First-principles data

intermetallic AuCu4 (space group No. 139) was studied in r2SCAN, where its heat of formation equals 0.01 eV/atom.

A (01-12) slab of α-AgGaO2 (space group No. 166) was studied in r2SCAN, where its surface formation energy equals 0.82 J/m2.

intermetallic YAg5 (space group No. 12) (at the lattice parameters of ScAg5) was studied in TM, where its near-Fermi-level density of states (DOS, window half-width ≈ 0.2 eV) equals 0.442 states/eV per atom.

intermetallic MoRu2 (space group No. 194) was studied in r2SCAN, where its number of 4d electrons per molybdenum atom in filled states equals 5.1, its centre of gravity of the occupied Mo 4d states with respect to the Fermi energy equals -2.46 eV, its number of 4d electrons per ruthenium atom in filled states equals 7.1 and its centre of gravity of the occupied Ru 4d states with respect to the Fermi energy equals -3.46 eV.

Within PBEsol, intermetallic YIn2Sn (space group No. 123) is found to have an atomic volume of 24.2 A^3/atom.

Within r2SCAN+U, B2CoO6Sr2 (space group No. 12) is found to have a vibrational free energy F_vib at T = 50 K of 85 meV per atom, a vibrational free energy F_vib at T = 100 K of 84 meV per atom, a vibrational free energy F_vib at T = 200 K of 75 meV per atom, a vibrational free energy F_vib at T = 298 K of 59 meV per atom, a vibrational free energy F_vib at T = 600 K of -23 meV per atom and a vibrational free energy F_vib at T = 1000 K of -183 meV per atom.

CKN (space group No. 160) was studied in r2SCAN, where its mean atoms-in-molecules (AIM) basin volume for K equals 20.9 Å3, its mean atoms-in-molecules (AIM) basin volume for C equals 15.9 Å3 and its mean atoms-in-molecules (AIM) basin volume for N equals 21.1 Å3.

Within r2SCAN, Cd2In2Li2NiPd (space group No. 115) is found to have a number of 3d electrons per nickel atom in filled states of 9.0, a centre of gravity of the occupied Ni 3d states with respect to the Fermi energy of -1.50 eV, a number of 4d electrons per palladium atom in filled states of 9.5, a centre of gravity of the occupied Pd 4d states with respect to the Fermi energy of -3.16 eV, a number of 4d electrons per cadmium atom in filled states of 10 and a centre of gravity of the occupied Cd 4d states with respect to the Fermi energy of -9.19 eV.

Within r2SCAN+rVV10, a-Te70Ga23Sb7 (remark: a learned potential made the glass) is found to have a dens. of 5.53 g/cm^3.

intermetallic Ti4RuCu (space group No. 123) was studied in r2SCAN, where its orbital-resolved DOS at EF for Ti 3d (eV⁻¹ per Ti atom) equals 0.64, its orbital-resolved DOS at EF for Ru 4d (eV⁻¹ per Ru atom) equals 0.28 and its orbital-resolved DOS at EF for Cu 3d (eV⁻¹ per Cu atom) equals 0.098.

Within r2SCAN, intermetallic Sc4Pt2In5 (space group No. 10) is found to have a λ at the reflectance dip of 410 nm and a reflectance at the dip of 46 %.

Cu(BF4)2 (space group C2/m) was studied in r2SCAN+rVV10, where its shortest B–F bond length equals 1.34 Å and its shortest Cu–F bond length equals 1.88 Å.

Within r2SCAN+U, a (100) slab of nickel gallium oxide (NiGa2O4) (space group No. 91) (top layer half a plane of O, then half a plane of Ga2O2 and NiGa3O4) is found to have a filled surface-state position with respect to the VB maximum of 0.23 eV and a direction-averaged surface stress (tensile positive) of -0.5 N/m.

MgSnO3 (space group Cmcm) was studied in r2SCAN, where its heat of formation equals -2.20 eV/atom.

Valence-band holes in indium gallium nitride (InGa7N8) (space group No. 8) was studied in r2SCAN with spin–orbit coupling, where its peak τ-scaled power factor σS²/τ at 300 K equals 13 ×10¹⁰ W/(m K² s), its peak τ-scaled power factor σS²/τ at 600 K equals 38 ×10¹⁰ W/(m K² s) and its peak τ-scaled power factor σS²/τ at 900 K equals 62 ×10¹⁰ W/(m K² s).

Within HSE06 with independent particles, mercury cadmium telluride (HgCd3Te4) (space group No. 215) (wavelength: 830) is found to have an electronic contribution to the relative permittivity from HSE06 bands at the independent-particle level of 7.44.

orthorhombic CaO3Sn was studied in r2SCAN, where its calculated VBM–CBM gap equals 3.24 eV. Measurements on it find an optical gap of 4.44 eV (perovskite).

Within r2SCAN, Ag3BrF5 (space group No. 12) is found to have a shortest Ag–F bond length of 2.02 Å and a shortest Ag–Br bond length of 2.50 Å.

Within HSE06, scandium oxide (ScO2) (space group No. 12) is found to have a calculated direct band gap of 5.479 eV.

Within r2SCAN, ScHf5 (space group P-62m) is found to have an atomic volume of 22.4 A^3/atom.

Within HSE06 with r2SCAN's spin-orbit shift, a bilayer with YOBr on top of HfS2 is found to have a calculated Eg(HfS2) of 2.01 eV and a calculated Eg(YOBr) of 5.89 eV.

Within r2SCAN, intermetallic Ta5NbRh2 (space group No. 115) is found to have a resistivity–mean free path product along the worst axis of 18.3 ×10⁻¹⁶ Ω m².

Within r2SCAN+U and HSE06, silver manganese oxide (AgMnO2) (space group No. 63) is found to have a high-frequency dielectric constant ε∞ of 5.80, an ionic permittivity of 4.14, a refractive index of 2.41, a birefringence δ of 0.315, a below-gap reflectance of 0.171 and a clamped-ion polarisability of 7.42 Å³ per formula unit.

nickel tin chloride (NiSnCl6) (space group No. 163) was studied in r2SCAN+U+rVV10 shifted to the HSE06 gap, where its direct optical absorption onset E_onset at 1 μm⁻¹ equals 4.38 eV, its calculated E_onset − Eg equals 0.20 eV, its direct optical absorption onset E_onset at 10 μm⁻¹ equals 4.62 eV, its α at 589 nm (direct transitions only) equals 0.00 per μm and its maximum theoretical PV efficiency for a 0.5-micrometer-thick absorber (direct absorption only) equals 0.0 %.

potassium cerium chromium sulfide (K3Ce3CrS8) (space group No. 166) was studied in r2SCAN+rVV10, where its saturation magnetisation μ_0M_s equals 0.14 T and its spin polarization ratio at the Fermi level equals 100 %.

Within r2SCAN, B2O3 (space group Cc) is found to have a bulk elastic modulus of 190 GPa. When B2O3 (amorphous, glass) is measured, the bulk modulus is 14.2 GPa (ultrasonic).

Within r2SCAN, GdBi2O4I (space group P4/mmm) is found to have a mean-field estimate of the ordering temperature of 1.3 K, a Weiss temperature θW of -3.0 K, a magnon bandwidth of 0.098 meV and a maximum magnon velocity v_max of 0.033 km/s.

Within r2SCAN+rVV10, amorphous Ta43Zr35La22 oxide (remark: a learned potential made the glass) is found to have a mean Z*_La of 4.41 e, a mean Z*_O of -2.52 e, a mean Z*_Ta of 5.78 e and a mean Z*_Zr of 5.24 e.

InAl4As4Bi (space group R3m) was studied in PET-MAD-S 1.6+D3(BJ) (machine-learned potential), where its heat of formation equals -0.38 eV/atom.

Within r2SCAN+U, Li2CrVO4 (space group P2/m) is found to have an energy above the hull (EAH) of 3 meV per atom and a mass per unit volume of 4.25 g/cm^3.

Within r2SCAN+rVV10, NpCl2F2 (space group P-1) is found to have an energy above the hull (EAH) of 68 meV per atom, an energy of cohesion of 4.88 eV/atom, a mass per unit volume of 5.27 g/cm^3 and a formation enthalpy with spin-orbit coupling of -3.018 eV/atom.

potassium copper chromium sulfide (K2CuCrS4) (space group No. 70) was studied in r2SCAN+rVV10, where its calculated VBM–CBM gap equals 0.00 eV.